DFT results

[DD-RSH-CAM] Ba2MgMoO6 (Fm-3m), Mg on the Ba site (Mg(Ba)): acceptor ionization energy (0/-) = 3.95 eV, trap depth Ec − Et (0/-) = 0.54 eV
[DFT-r2SCAN] β-gallia (C2/m), Be dopant on a Ga site neighboring a Zn dopant on a Ga site (Be(Ga)–Zn(Ga)) (remark: the host may rearrange around Be_Ga–Zn_Ga(+1)): trap level Et − Ev (+/0) = -0.04 eV
[DFT-HSE06] neodymium hydroxide sulfate (P2_1/c), O vacancy (V(O)), Wyckoff position 4e at (0.3, 0.67, 0.44) (remark: 4f levels left out): trap level Et − Ev (2+/0) = 2.78 eV, trap depth Ec − Et (2+/0) = 4.60 eV, acceptor ionization energy (0/-) = 6.63 eV, trap depth Ec − Et (0/-) = 0.76 eV
[r2SCAN with HSE06 band edges] antifluorite disodium sulfide, P dopant on a S site (P(S)): trap level Et − Ev (2+/+) = 0.24 eV, trap depth Ec − Et (2+/+) = 3.29 eV, trap level Et − Ev (+/0) = 0.81 eV, donor ionization energy (+/0) = 2.72 eV, acceptor ionization energy (0/-) = 2.21 eV, trap depth Ec − Et (0/-) = 1.31 eV
[DFT-HSE06] orthorhombic calcium bismuth tantalate, interstitial H (H(i)): trap level Et − Ev (+/-) = 3.71 eV, trap depth Ec − Et (+/-) = 0.54 eV
[r2SCAN with HSE06 band edges] Ag2ZnGeSe4 (I-4), interstitial H: trap level Et − Ev (+/-) = 1.14 eV, trap depth Ec − Et (+/-) = 0.12 eV
[DD-RSH-CAM] tetragonal silicon(IV) sulfide, Cl dopant on a S site (Cl(S)): trap level Et − Ev (+/0) = 3.04 eV, donor ionization energy (+/0) = 1.86 eV, acceptor ionization energy (0/-) = 3.47 eV, trap depth Ec − Et (0/-) = 1.44 eV
[r2SCAN with HSE06 band edges] CdBeS2 (Pna2_1), Li dopant on a Cd site (Li(Cd)) (remark: further charges may be stable): acceptor ionization energy (0/-) = 0.45 eV, trap depth Ec − Et (0/-) = 3.14 eV
[DD-RSH-CAM] LaY3O6 (C2), O vacancy (V(O)), on the 4c site with fractional coordinates (0.11, 0.4, 0.7) (remark: further charges may be stable): trap level Et − Ev (2+/+) = 3.97 eV, trap depth Ec − Et (2+/+) = 2.59 eV, trap level Et − Ev (+/0) = 5.06 eV, donor ionization energy (+/0) = 1.50 eV
[r2SCAN with HSE06 band edges] LiCa7Ge3H3 (Pnma), Li self-interstitial (Li(i)): trap level Et − Ev (+/0) = 1.23 eV, donor ionization energy (+/0) = 0.01 eV
[DD-RSH-CAM] ZnGa2SiAs4 (I-42m), Zn vacancy (V(Zn)) (remark: further charges may be stable): trap level Et − Ev (2+/2-) = 0.18 eV, trap depth Ec − Et (2+/2-) = 1.61 eV
[DFT-HSE06] Cu2CdSiTe2Se2 (Fmm2), interstitial H (H(i)): trap level Et − Ev (+/-) = 0.56 eV, trap depth Ec − Et (+/-) = 0.62 eV
[r2SCAN+rVV10 with HSE06 band edges] Sr2GaSiP (P2_1/m), B dopant on a Si site (B(Si)): acceptor ionization energy (0/-) = 0.33 eV, trap depth Ec − Et (0/-) = 0.11 eV
[r2SCAN with HSE06 band edges] CsNa8B21O36 (I-4), Si dopant on a B site (Si(B)), on the 8g position, fractional coordinates 0.12, 0.77, 0.17: trap level Et − Ev (+/-) = 5.54 eV, trap depth Ec − Et (+/-) = 1.02 eV
[r2SCAN with HSE06 band edges] 2H-copper scandium oxide (P6_3/mmc), C dopant on an O site (C(O)) (remark: further charges may be stable): acceptor ionization energy (0/-) = 1.75 eV, trap depth Ec − Et (0/-) = 1.92 eV, trap level Et − Ev (-/2-) = 2.34 eV, trap depth Ec − Et (-/2-) = 1.33 eV
[r2SCAN with HSE06 band edges] Zn2Si2SbAs3 (C2), Fe on Zn's site: trap level Et − Ev (+/0) = 0.08 eV, donor ionization energy (+/0) = 1.30 eV, acceptor ionization energy (0/-) = 0.94 eV, trap depth Ec − Et (0/-) = 0.44 eV